According to DFT (PBEsol), Sn4Pb2STe5 (space group P3m1) has a unit cell volume of 365.7 Å³ and a number of formula units Z of 1.
At the DFT (PBEsol) level, GeO₂ (space group P6₄22, no. 181) shows a unit cell volume of 147.8 Å³ and a number of formula units Z of 3.